First-principles data

[HSE06] Li3Mn2Cr2O8 (lithium manganese chromium oxide) (P-1): computed minimum vertical gap between the valence and conduction bands = 2.80 eV